Calculated properties

According to r2SCAN+D3(BJ), C7H7NO3S (P-1) has a volume of the conventional unit cell (Z = 2) of 369.9 Å³ and a volume per atom of 9.735 Å³.